DFT results

## Cu2GaS3 (space group Cc)
r²SCAN results
elastic constant C46: -11.3 GPa

## SnPb5S4Se2(10-10) surface (space group P-3m1), 7.3 Å thick layer
WC results
calculated E_gap: 0.76 eV

## Pb6S5(10-1) surface (space group C2/m)
r2SCAN+rVV10 results
specific surface energy: 0.34 J m⁻²

## Ga2RuCo (space group Fm-3m)
r²SCAN results
theoretical density: 9.80 g/cm³
signed distance to the hull of all other phases (positive above): 61 meV atom⁻¹
atomization energy per atom: 4.44 eV per atom
total density of states (TDOS) at EF: 0.26 per eV per atom

## Zn3W4Y2C3 (space group C2/c)
r²SCAN results
volume per atom: 14.6 Å³ per atom

## tetragonal Mo3B2 (100) on top of cubic ScPd3 (100)
r2SCAN+rVV10 results
work of separation per unit area: 4.11 J m⁻²
minimum atom–atom distance between film and substrate: 2.17 Å
contact potential across the interface: -0.21 eV

## Li6NiBr8 (space group Fm-3m)
r2SCAN+U results
energy above the convex hull: 8 meV atom⁻¹
theoretical density: 3.79 g/cm³

## Ga2Te5 (space group I4/m), +2.25% axial strain along [100] at fixed cross-section
HSE12 results
lowest optical-branch frequency at the BZ center (negative for an imaginary mode): 62.93 cm-1

## Mn5V6Si (space group Immm)
r²SCAN results
μ_0M_s: 0.048 T
spin polarisation at the Fermi level: 16 %

## PdGa5 deposited on gallium nitride (10-10)
r²SCAN results
interfacial energy per unit area (γ_int): 0.94 J m⁻²

## C16H10BrNO3 (space group P-1)
r2SCAN+rVV10 results
conduction-band density-of-states effective mass: 2.7 mₑ
electron effective density of states (Nc) at 300 K: 1.1e+20 cm^-3
E_CB2 − E_CB1: 0.08 eV
effective mass of holes: 4.8 mₑ
mh* (DOS): 4.7 mₑ
Nv at 300 K: 2.6e+20 cm^-3

## InPt4Eu(110) surface (space group F-43m), outermost layer 2 Pt, subsurface EuPt2In
r²SCAN results
workfunction: 4.35 eV

## TiTl2BrCl5 (space group I4mm)
r2SCAN+rVV10 results
valence-band hole effective mass within the ab plane: 1.4 mₑ
effective mass of holes in the c direction: 1.3 mₑ

## Al2InAs3 (space group Cc), manganese replacing indium
r2SCAN+rVV10 with HSE06 band edges results
number of unpaired electrons (q = 0): 4
number of unpaired electrons (q = -1): 5

## WRh3 deposited on 3C-SiC (110)
r2SCAN with HSE06 band edges results
remark: this method failed its lab check
Schottky barrier height for electrons: 0.68 eV
Schottky barrier height for holes: 1.54 eV

## ScIr2Si2 (space group P4/nmm)
r²SCAN results
resistivity–mean free path product along the worst axis: 41.5 ×10⁻¹⁶ Ω m²